At the HSE06 level, IrSn2 (space group Fm-3m) shows a volume of the unit cell of 255.4 Å³ and a number of atoms in the cell of 12.
At the r2SCAN+rVV10 level, Au₃HfNaSe₄ (space group P4̄3m, cubic) shows a unit cell volume (9 atoms) of 235.9 Å³.